HgSnF6 (R-3); optB86b-vdW; cell volume per atom 15.1 Å³/atom
ScSCl (Pmmn); rev-vdW-DF2; cell volume per atom 22.9 Å³/atom
LiScTe2 (I41/amd); r2SCAN meta-GGA; cell volume per atom 26.0 Å³/atom
TaSiC2 (P-4m2); MACE-MPA-0 (machine-learned potential); cell volume per atom 12.1 Å³/atom
AlBC (Cmcm); GGA-PBE; cell volume per atom 9.3 Å³/atom
Zr2CN (P4/mmm); DFT-LDA; cell volume per atom 12.0 Å³/atom
LiAgPdI6 (P312); r2SCAN+rVV10; cell volume per atom 33.0 Å³/atom
ordered Mg0.5Zn0.5O (P4/mmm), (001) plane strained biaxially by +2.4%; GGA-PBEsol; cell volume per atom 9.8 Å³/atom